Simulation summary

formula & space group & method & result \\
\hline
tetragonal MnSr2O3Br & P4/nmm & r2SCAN+U+rVV10 & Mn–O nearest-neighbor distance 1.96 Å; Sr–O nearest-neighbor distance 2.43 Å; Sr–Br nearest-neighbor distance 3.10 Å \\
WMoS4 & Cmm2 & r2SCAN+rVV10 & W–S nearest-neighbor distance 2.40 Å; Mo–S nearest-neighbor distance 2.41 Å \\
tetragonal Ru3MnHf4 & P4/mmm & r2SCAN meta-GGA & Hf–Mn nearest-neighbor distance 2.74 Å; Hf–Ru nearest-neighbor distance 2.77 Å \\
orthorhombic IrRuV2 & Amm2 & r2SCAN meta-GGA & V–Ir nearest-neighbor distance 2.54 Å; V–Ru nearest-neighbor distance 2.54 Å; nearest-neighbour spacing d(V–V) 2.54 Å \\